Computed values

When Ru<sub>2</sub>Mo in I4/mmm, no. 139 is calculated with r2SCAN meta-GGA, the cell volume is 85.60 Å³ and the number of formula units Z is 2. We ran rev-vdW-DF2 on orthorhombic PbO and found that its cell volume is 158.9 Å³, its number of formula units Z is 4 and its volume per atom is 19.86 Å³. We ran r2SCAN meta-GGA on Zr<sub>6</sub>TiLu in P-6m2, no. 187 and found that its cell volume (Z = 1) is 185.6 Å³ and its volume per atom is 23.20 Å³. We ran DFT (PBEsol) on TiSnO<sub>2</sub>Se in Pmm2, no. 25 and found that its cell volume (Z = 1) is 85.82 Å³. When 3C-SiC is calculated with HSE06 hybrid DFT, the cell volume is 82.24 Å³ and the number of atoms in the cell is 8. When Cu2ZnIn2Se5 in Cm is calculated with DFT-LDA, the cell volume is 465.7 Å³ and the number of formula units Z is 2. We ran DFT (PBE) on CuLuS<sub>2</sub> in Pnma, no. 62 and found that its cell volume (16 atoms) is 320.3 Å³. We ran r2SCAN meta-GGA on Al<sub>2</sub>Nb<sub>3</sub>C in P4<sub>1</sub>32, no. 213 and found that its cell volume is 357.1 Å³, its number of formula units Z is 4 and its volume per atom is 14.88 Å³. We ran DFT (PBEsol) on AlCoSc<sub>2</sub>O<sub>6</sub> in R3, no. 146 and found that its cell volume (hexagonal axes, 30 atoms) is 290.4 Å³ and its volume per atom is 9.681 Å³. When BaCaAl₄O₈ in Pm is calculated with rigid-ion Morse (force field), the cell volume is 155.5 Å³, the number of formula units Z is 1 and the volume per atom is 11.11 Å³. When PtS<sub>2</sub> in C2/m, no. 12 is calculated with rev-vdW-DF2, the cell volume is 232.1 Å³ and the number of atoms in the cell is 12. We ran PET-OMAD-S (machine-learned potential) on hcp Cd in P63/mmc and found that its cell volume is 41.93 Å³ and its number of atoms in the cell is 2. We ran r2SCAN meta-GGA on U<sub>3</sub>ThLi<sub>4</sub>Se<sub>8</sub> in R-3m, no. 166 and found that its cell volume (hexagonal axes) is 1169 Å³ and its number of atoms in the cell is 48. When LuGaO3 in Cm is calculated with SevenNet-0 (machine-learned potential), the cell volume is 338.0 Å³, the number of atoms in the cell is 20 and the volume per atom is 16.90 Å³. When BiGaO3 in Pcca is calculated with r2SCAN meta-GGA, the cell volume (20 atoms) is 278.4 Å³. When KBiHf2O6 in Fm-3m is calculated with MACE-MPA-0 (machine-learned potential), the cell volume is 560.9 Å³ and the number of atoms in the cell is 40.